SnScF5 (space group Immm)
functional: PET-MAD-S 1.6 (machine-learned potential)
conventional cell volume: 243.0 Å³
number of formula units Z: 2
volume per atom: 17.36 Å³